Simulation summary

Formula	Symmetry	Theory	Result
InCoFeTi	No. 216	DFT (LDA)	conventional cell volume 205.8 Å³; number of formula units Z 4
GaFe8	No. 12	DFT (r2SCAN)	conventional cell volume (Z = 2) 214.4 Å³
Ti5NbC3	C2/m	r2SCAN+rVV10	conventional cell volume 961.2 Å³; number of formula units Z 8
AgYbGe	No. 189	PBE+D3	conventional cell volume (Z = 3) 181.0 Å³; volume per atom 20.11 Å³
Au3Pd	No. 139	PET-OMat-S (machine-learned potential)	conventional cell volume 137.6 Å³; number of formula units Z 2; volume per atom 17.20 Å³
InNaS2	No. 166	r2SCAN+rVV10	conventional cell volume (hexagonal axes, Z = 3) 247.5 Å³
Sc3P2	No. 62	DFT (r2SCAN)	conventional cell volume 378.0 Å³; number of atoms in the cell 20
GaIn2BAs4	No. 25	r2SCAN+D4	conventional cell volume 181.2 Å³; number of formula units Z 1
ZnN6	No. 5	SOGGA	conventional cell volume (28 atoms) 391.1 Å³
TiCeB4	No. 65	DFT (r2SCAN)	conventional cell volume 262.8 Å³; number of formula units Z 4; volume per atom 10.95 Å³
Pd2BaP	No. 129	DFT (r2SCAN)	conventional cell volume 184.3 Å³; number of formula units Z 2; volume per atom 23.04 Å³
CuRh2	No. 164	DFT (r2SCAN)	conventional cell volume (6 atoms) 78.72 Å³
N2H4Se6Br4	No. 2	r2SCAN+D4	conventional cell volume 352.6 Å³; number of formula units Z 1
Tc2V3C3	No. 139	DFT (r2SCAN)	conventional cell volume (16 atoms) 166.2 Å³
GaPt2TiSr	No. 119	DFT-PBEsol	conventional cell volume (Z = 2) 196.5 Å³
BiNi2S	No. 139	r2SCAN+rVV10	conventional cell volume (Z = 8) 533.4 Å³